Simulation summary

Co2 Fe3 Zr1 (space group Imm2, No. 44) | EAM (force field) | volume of the unit cell (Z = 2) 151.2 Å³
wurtzite CdSe | HSE | volume of the unit cell 116.0 Å³ | number of atoms in the cell 4
La2ScRhZn2 (space group I4/mmm) | SG4 | unit-cell volume 524.6 Å³ | number of formula units Z 4
Co1 Cr1 F6 (space group P-1, No. 2) | r2SCAN+U | unit-cell volume 92.80 Å³ | number of formula units Z 1
Ge1 Mg8 Si3 (space group Pm-3m, No. 221) | vdW-DF | volume of the unit cell 268.0 Å³ | number of formula units Z 1
Rb2Te2 (space group Pbam) | r2SCAN+rVV10 | unit cell volume (8 atoms) 308.7 Å³
In1 La12 Ni5 (space group Immm, No. 71) | r²SCAN | cell volume 1045 Å³ | number of formula units Z 2
ordered Ga1.5Al0.5O3 (space group P2/c, No. 13) | HSE | cell volume (40 atoms) 407.2 Å³
ordered GeS0.5Se0.5 (space group Pmc21, No. 26) | DFT-LDA | unit cell volume 163.8 Å³ | number of atoms in the cell 8
C5 N1 Ti6 (space group P-3m1, No. 164) | SevenNet-0 (machine-learned potential) | volume of the conventional unit cell 121.1 Å³ | number of atoms in the cell 12 | volume per atom 10.09 Å³
Co1 Pt8 (space group I4/mmm, No. 139) | vdW-DF2 | volume of the unit cell 303.5 Å³ | number of atoms in the cell 18
Cl7 S1 Ta3 (space group Cm, No. 8) | r2SCAN+rVV10 | unit-cell volume (Z = 2) 481.6 Å³ | volume per atom 21.89 Å³
MgZnSb2O7 (space group C2) | r2SCAN+D3(BJ)-ATM | volume of the conventional unit cell (Z = 2) 299.6 Å³
V5Cr (space group Cmmm) | r2SCAN-L | volume of the conventional unit cell 155.9 Å³ | number of atoms in the cell 12
molybdenite (MoS2) (space group P63/mmc, No. 194) | rev-vdW-DF2 | unit cell volume 108.4 Å³ | number of atoms in the cell 6
B2 Mg1 O4 (space group Pbcn, No. 60) | r²SCAN | conventional cell volume 271.9 Å³ | number of formula units Z 4